crystal & symmetry & theory & remark & result \\
\hline
monoclinic titanium(IV) sulfite & P2$_{1}$/c & r2SCAN+U & - & elastic constant (C11) 124 GPa; elastic constant (C12) 46.5 GPa; elastic constant (C13) 32.7 GPa; elastic constant (C22) 114 GPa; elastic constant (C23) 55.2 GPa; elastic constant (C33) 65.3 GPa \\
tetragonal Ca$_{4}$AsSe$_{2}$Cl & I4/mmm & LDA & - & bulk modulus 53 GPa \\
V-phase AlSc$_{2}$Si$_{2}$ & - & r²SCAN & - & resistivity rise at 300 K 0.41 % per K; resistivity at 77 K 2.4 μΩ cm; resistivity of 8nm wire along best of three axes at 300 K 45 μΩ cm; current weighted mean free path at 300 K 9.0 nm; Drude lifetime at 300 K 17 fs; electronic thermal conductivity by Wiedemann Franz at 300 K 27 W/(m K) \\
Ga2In2AlN5 & R-3m & WC & doubtful: it includes the strain energy of another functional's geometry & formation energy -0.37 eV/atom \\